{"formula": "cubic AlAg₂Y", "sg": "No. 225", "xc": "r²SCAN", "optical reflectivity R at 450 nm [%]": 52, "optical reflectivity R at 550 nm [%]": 58, "optical reflectivity R at 633 nm [%]": 50, "optical reflectivity R at 650 nm [%]": 48}
{"formula": "tetragonal SnZn₂BaGe", "sg": "No. 107", "xc": "r²SCAN", "optical reflectivity R at 450 nm [%]": 59, "optical reflectivity R at 550 nm [%]": 52, "optical reflectivity R at 633 nm [%]": 54, "optical reflectivity R at 650 nm [%]": 54}
{"formula": "rhombohedral AlGaAg₂Sc₄", "sg": "No. 166", "xc": "r²SCAN", "optical reflectivity R at 450 nm [%]": 43, "optical reflectivity R at 550 nm [%]": 47, "optical reflectivity R at 633 nm [%]": 49, "optical reflectivity R at 650 nm [%]": 49}
{"formula": "tetragonal AgPd₂Fe", "sg": "No. 123", "xc": "r²SCAN", "optical reflectivity R at 450 nm [%]": 61, "optical reflectivity R at 550 nm [%]": 59, "optical reflectivity R at 633 nm [%]": 54, "optical reflectivity R at 650 nm [%]": 54}
{"formula": "monoclinic SnZnAu₆Ba₂", "sg": "No. 12", "xc": "r²SCAN", "optical reflectivity R at 450 nm [%]": 57, "optical reflectivity R at 550 nm [%]": 61, "optical reflectivity R at 633 nm [%]": 62, "optical reflectivity R at 650 nm [%]": 63}
{"formula": "Pd2Ag5Al", "sg": "Pbam", "xc": "r²SCAN", "optical reflectivity R at 450 nm [%]": 51, "optical reflectivity R at 550 nm [%]": 67, "optical reflectivity R at 633 nm [%]": 78, "optical reflectivity R at 650 nm [%]": 79}
{"formula": "monoclinic Ru₂La₂B₂C", "sg": "No. 12", "xc": "r²SCAN", "optical reflectivity R at 450 nm [%]": 45, "optical reflectivity R at 550 nm [%]": 43, "optical reflectivity R at 633 nm [%]": 43, "optical reflectivity R at 650 nm [%]": 44}
{"formula": "hexagonal InAgLa", "sg": "No. 187", "xc": "r²SCAN", "optical reflectivity R at 450 nm [%]": 42, "optical reflectivity R at 550 nm [%]": 59, "optical reflectivity R at 633 nm [%]": 60, "optical reflectivity R at 650 nm [%]": 59}
{"formula": "monoclinic Zn₂Au₈Pt", "sg": "No. 12", "xc": "r²SCAN", "optical reflectivity R at 450 nm [%]": 50, "optical reflectivity R at 550 nm [%]": 61, "optical reflectivity R at 633 nm [%]": 70, "optical reflectivity R at 650 nm [%]": 71}
{"formula": "orthorhombic La₅N₄F", "sg": "No. 71", "xc": "r²SCAN", "optical reflectivity R at 450 nm [%]": 19, "optical reflectivity R at 550 nm [%]": 13, "optical reflectivity R at 633 nm [%]": 5, "optical reflectivity R at 650 nm [%]": 4}
{"formula": "pyrite-type palladium pernitride", "xc": "r²SCAN", "optical reflectivity R at 450 nm [%]": 51, "optical reflectivity R at 550 nm [%]": 49, "optical reflectivity R at 633 nm [%]": 63, "optical reflectivity R at 650 nm [%]": 66}
{"formula": "La3Pt7Ag2", "sg": "R-3m", "xc": "r²SCAN", "optical reflectivity R at 450 nm [%]": 53, "optical reflectivity R at 550 nm [%]": 57, "optical reflectivity R at 633 nm [%]": 59, "optical reflectivity R at 650 nm [%]": 58}
{"formula": "hexagonal RhLa₂Ge₃", "sg": "No. 191", "xc": "r²SCAN", "optical reflectivity R at 450 nm [%]": 42, "optical reflectivity R at 550 nm [%]": 51, "optical reflectivity R at 633 nm [%]": 48, "optical reflectivity R at 650 nm [%]": 49}
{"formula": "orthorhombic ZnAu₂Ag₂Cu", "sg": "No. 26", "xc": "r²SCAN", "optical reflectivity R at 450 nm [%]": 56, "optical reflectivity R at 550 nm [%]": 77, "optical reflectivity R at 633 nm [%]": 87, "optical reflectivity R at 650 nm [%]": 88}
{"formula": "monoclinic Sn₂KI₆", "sg": "No. 12", "xc": "r2SCAN+rVV10", "optical reflectivity R at 450 nm [%]": 15, "optical reflectivity R at 550 nm [%]": 14, "optical reflectivity R at 633 nm [%]": 21, "optical reflectivity R at 650 nm [%]": 22}
{"formula": "tetragonal AgPt₅Si", "sg": "No. 123", "xc": "r²SCAN", "optical reflectivity R at 450 nm [%]": 59, "optical reflectivity R at 550 nm [%]": 64, "optical reflectivity R at 633 nm [%]": 64, "optical reflectivity R at 650 nm [%]": 64}
{"formula": "orthorhombic Sn₄PdRhCa₂", "sg": "No. 38", "xc": "r²SCAN", "optical reflectivity R at 450 nm [%]": 47, "optical reflectivity R at 550 nm [%]": 49, "optical reflectivity R at 633 nm [%]": 48, "optical reflectivity R at 650 nm [%]": 48}
{"formula": "cubic PbDy₃C", "sg": "No. 221", "xc": "r²SCAN", "optical reflectivity R at 450 nm [%]": 39, "optical reflectivity R at 550 nm [%]": 47, "optical reflectivity R at 633 nm [%]": 50, "optical reflectivity R at 650 nm [%]": 50}
{"formula": "orthorhombic ZnNi₅", "sg": "No. 65", "xc": "r²SCAN", "optical reflectivity R at 450 nm [%]": 62, "optical reflectivity R at 550 nm [%]": 66, "optical reflectivity R at 633 nm [%]": 69, "optical reflectivity R at 650 nm [%]": 69}
{"formula": "orthorhombic PtPdLaSr", "sg": "No. 38", "xc": "r²SCAN", "optical reflectivity R at 450 nm [%]": 48, "optical reflectivity R at 550 nm [%]": 41, "optical reflectivity R at 633 nm [%]": 46, "optical reflectivity R at 650 nm [%]": 47}
{"formula": "orthorhombic Pt₅SrSi₃", "sg": "No. 63", "xc": "r²SCAN", "optical reflectivity R at 450 nm [%]": 46, "optical reflectivity R at 550 nm [%]": 49, "optical reflectivity R at 633 nm [%]": 52, "optical reflectivity R at 650 nm [%]": 52}
{"formula": "cubic GaSc", "sg": "No. 221", "xc": "r²SCAN", "optical reflectivity R at 450 nm [%]": 57, "optical reflectivity R at 550 nm [%]": 58, "optical reflectivity R at 633 nm [%]": 59, "optical reflectivity R at 650 nm [%]": 59}
{"formula": "orthorhombic Y₅Si₂Sb₂", "sg": "No. 64", "xc": "r2SCAN+rVV10", "optical reflectivity R at 450 nm [%]": 37, "optical reflectivity R at 550 nm [%]": 43, "optical reflectivity R at 633 nm [%]": 46, "optical reflectivity R at 650 nm [%]": 46}
{"formula": "orthorhombic Y₃SiSe₂", "sg": "No. 71", "xc": "r²SCAN", "optical reflectivity R at 450 nm [%]": 31, "optical reflectivity R at 550 nm [%]": 31, "optical reflectivity R at 633 nm [%]": 31, "optical reflectivity R at 650 nm [%]": 31}